Computed values

HfTi12Sn3 (Pmmm) | DFT (r2SCAN) | states at the Fermi level per eV per atom of its element (Hf 5d) 0.46 | states at the Fermi level per eV per atom of its element (Ti 3d) 0.81 | states at the Fermi level per eV per atom of its element (Sn 5s) 0.014 | states at the Fermi level per eV per atom of its element (Sn 5p) 0.14